tetragonal Ca₂PoF₂ (I4/mmm) by r2SCAN meta-GGA => energy above hull 41 meV/atom, cohesive energy 4.78 eV/atom, density 5.35 g/cm³, formation energy with spin-orbit coupling -3.115 eV/atom
orthorhombic NbBiO₄ (Pnna) by r2SCAN meta-GGA => mean Bader basin volume (Bi) 19.8 Å³, mean Bader basin volume (Nb) 9.2 Å³, mean Bader basin volume (O) 13.8 Å³
monoclinic C₁₄H₁₇NO₂ (P2₁) by r2SCAN+rVV10 => electron density of states mass 9.1 m_e, effective density of conduction states at 300 K 6.9e+20 per cm³, distance to the next conduction band 0.00 eV, hole mass 8.3 m_e, hole density of states mass 6.8 m_e, effective density of valence states at 300 K 4.5e+20 per cm³
BaLaMgSbO6 (F-43m), holes by HSE06+SOC => Seebeck coefficient at 600 K (doping 1e+18 per cm³) 801 μV/K, Seebeck coefficient at 600 K (doping 1e+19 per cm³) 602 μV/K, Seebeck coefficient at 600 K (doping 1e+20 per cm³) 404 μV/K, Seebeck coefficient at 600 K (doping 1e+21 per cm³) 210 μV/K